Calculated properties

We ran r2SCAN+rVV10 on LiAgBr2 (space group I41/amd) and found that its Brillouin figure (n⁷p²/ρv)_max is 533.2 10⁻⁹ m² s/kg, its mean refractive index change per unit pressure is 15.55 10⁻³ per GPa, its maximum stress-optic constant C is 21.9 per TPa and its max. AOFM for longitudinal acoustic waves is 24.41 10⁻¹⁵ s³/kg. When TlTcO4 (thallium pertechnetate) (space group P21/c, no. 14) is calculated with r2SCAN+rVV10, the Brillouin figure (n⁷p²/ρv)_max is 1675.8 10⁻⁹ m² s/kg, the mean refractive index change per unit pressure is 52.38 10⁻³ per GPa, the maximum stress-optic constant C is 44.81 per TPa and the max. AOFM for longitudinal acoustic waves is 148.3 10⁻¹⁵ s³/kg.